Calculated properties

Task: estimate the r²SCAN result for SnPt4Pd3 (space group Pmma).
Answer: reflectance (450 nm) 57 %, reflectance (550 nm) 64 %, reflectance (633 nm) 67 % and reflectance (650 nm) 67 %

Q: What does r²SCAN give for Sc6AsS4 (space group Cmcm)?
A: The reflectance (450 nm) is 32 %, the reflectance (550 nm) is 49 %, the reflectance (633 nm) is 56 % and the reflectance (650 nm) is 57 %.

Task: estimate the r²SCAN result for AlSmGe (space group I41md).
Answer: reflectance (450 nm) 45 %, reflectance (550 nm) 52 %, reflectance (633 nm) 53 % and reflectance (650 nm) 53 %

Task: estimate the r²SCAN result for BaAsTeO6 (space group P312).
Answer: reflectance (450 nm) 13 %, reflectance (550 nm) 13 %, reflectance (633 nm) 11 % and reflectance (650 nm) 11 %

Task: estimate the r²SCAN result for Pd4As (space group P-421c).
Answer: reflectance (450 nm) 49 %, reflectance (550 nm) 57 %, reflectance (633 nm) 60 % and reflectance (650 nm) 61 %

Q: What does r²SCAN give for Sn3ZnRh4Sr2 (space group P-4m2)?
A: The reflectance (450 nm) is 54 %, the reflectance (550 nm) is 55 %, the reflectance (633 nm) is 59 % and the reflectance (650 nm) is 59 %.

Q: What does r²SCAN give for Y2InSi2 (space group P4/mbm)?
A: The reflectance (450 nm) is 54 %, the reflectance (550 nm) is 51 %, the reflectance (633 nm) is 54 % and the reflectance (650 nm) is 54 %.

Q: What does r2SCAN+rVV10 give for FeDy6Te2 (space group P-62m)?
A: The reflectance (450 nm) is 39 %, the reflectance (550 nm) is 50 %, the reflectance (633 nm) is 46 % and the reflectance (650 nm) is 47 %.

Task: estimate the r²SCAN result for Sn4ZnAg3Ca2 (space group P-4m2).
Answer: reflectance (450 nm) 55 %, reflectance (550 nm) 49 %, reflectance (633 nm) 50 % and reflectance (650 nm) 52 %

Q: What does r²SCAN give for SnIn8Mg2 (space group P4/mmm)?
A: The reflectance (450 nm) is 87 %, the reflectance (550 nm) is 88 %, the reflectance (633 nm) is 87 % and the reflectance (650 nm) is 86 %.

Q: What does r²SCAN give for Pt2PdLa (space group R-3m)?
A: The reflectance (450 nm) is 54 %, the reflectance (550 nm) is 58 %, the reflectance (633 nm) is 60 % and the reflectance (650 nm) is 60 %.

Q: What does r²SCAN give for FeMnV2 (space group P4/mmm)?
A: The reflectance (450 nm) is 49 %, the reflectance (550 nm) is 50 %, the reflectance (633 nm) is 47 % and the reflectance (650 nm) is 48 %.

Q: What does r²SCAN give for Pd2ZrHf3 (space group P4mm)?
A: The reflectance (450 nm) is 56 %, the reflectance (550 nm) is 59 %, the reflectance (633 nm) is 62 % and the reflectance (650 nm) is 61 %.

Q: What does r2SCAN+rVV10 give for La8SiP3Cl4 (space group R-3m)?
A: The reflectance (450 nm) is 19 %, the reflectance (550 nm) is 19 %, the reflectance (633 nm) is 26 % and the reflectance (650 nm) is 30 %.

Task: estimate the r²SCAN result for Zn3Cu6Sr2 (space group R-3c).
Answer: reflectance (450 nm) 59 %, reflectance (550 nm) 68 %, reflectance (633 nm) 68 % and reflectance (650 nm) 68 %

Q: What does r²SCAN give for InHg2Eu (space group Fm-3m)?
A: The reflectance (450 nm) is 52 %, the reflectance (550 nm) is 69 %, the reflectance (633 nm) is 78 % and the reflectance (650 nm) is 78 %.

Q: What does r²SCAN give for ZnIr5Sc2B2 (space group P4/mbm)?
A: The reflectance (450 nm) is 49 %, the reflectance (550 nm) is 50 %, the reflectance (633 nm) is 51 % and the reflectance (650 nm) is 51 %.

Task: estimate the r²SCAN result for Zn2Rh2Mo (space group Cmmm).
Answer: reflectance (450 nm) 63 %, reflectance (550 nm) 69 %, reflectance (633 nm) 65 % and reflectance (650 nm) 64 %

Q: What does r²SCAN give for PbTl2Pd3Ca3 (space group Amm2)?
A: The reflectance (450 nm) is 52 %, the reflectance (550 nm) is 63 %, the reflectance (633 nm) is 65 % and the reflectance (650 nm) is 66 %.

Task: estimate the r²SCAN result for InPdTiMg (space group P4mm).
Answer: reflectance (450 nm) 55 %, reflectance (550 nm) 52 %, reflectance (633 nm) 52 % and reflectance (650 nm) 53 %

Task: estimate the r²SCAN result for Cu2Rh7Y3 (space group R-3m).
Answer: reflectance (450 nm) 60 %, reflectance (550 nm) 65 %, reflectance (633 nm) 65 % and reflectance (650 nm) 66 %

Q: What does r²SCAN give for Au4MnZr (space group P4/mmm)?
A: The reflectance (450 nm) is 48 %, the reflectance (550 nm) is 47 %, the reflectance (633 nm) is 48 % and the reflectance (650 nm) is 48 %.

Task: estimate the r²SCAN result for Zr2Se2S (space group C2/m).
Answer: reflectance (450 nm) 23 %, reflectance (550 nm) 21 %, reflectance (633 nm) 29 % and reflectance (650 nm) 32 %

Q: What does r²SCAN give for ZnCu4NiMg2 (space group P4/mmm)?
A: The reflectance (450 nm) is 55 %, the reflectance (550 nm) is 71 %, the reflectance (633 nm) is 76 % and the reflectance (650 nm) is 76 %.

Task: estimate the r²SCAN result for MgY4 (space group R-3m).
Answer: reflectance (450 nm) 52 %, reflectance (550 nm) 57 %, reflectance (633 nm) 58 % and reflectance (650 nm) 58 %

Q: What does r²SCAN give for AgZn2Al2 (space group R-3m)?
A: The reflectance (450 nm) is 83 %, the reflectance (550 nm) is 83 %, the reflectance (633 nm) is 85 % and the reflectance (650 nm) is 85 %.

Q: What does r²SCAN give for Pt5Ge (space group C2/m)?
A: The reflectance (450 nm) is 58 %, the reflectance (550 nm) is 65 %, the reflectance (633 nm) is 67 % and the reflectance (650 nm) is 67 %.

Q: What does r2SCAN+rVV10 give for MgLa2Sb2 (space group P4/mbm)?
A: The reflectance (450 nm) is 42 %, the reflectance (550 nm) is 43 %, the reflectance (633 nm) is 48 % and the reflectance (650 nm) is 48 %.

Q: What does r²SCAN give for AuPtPdNi (space group P4mm)?
A: The reflectance (450 nm) is 60 %, the reflectance (550 nm) is 67 %, the reflectance (633 nm) is 70 % and the reflectance (650 nm) is 70 %.

Q: What does r²SCAN give for SnPdPt2 (space group P4/mmm)?
A: The reflectance (450 nm) is 61 %, the reflectance (550 nm) is 63 %, the reflectance (633 nm) is 66 % and the reflectance (650 nm) is 65 %.

Q: What does r²SCAN give for Sn3La5As (space group P63/mcm)?
A: The reflectance (450 nm) is 42 %, the reflectance (550 nm) is 47 %, the reflectance (633 nm) is 44 % and the reflectance (650 nm) is 43 %.

Q: What does r²SCAN give for skutterudite Pt4NdGe12?
A: The reflectance (450 nm) is 56 %, the reflectance (550 nm) is 45 %, the reflectance (633 nm) is 48 % and the reflectance (650 nm) is 48 %.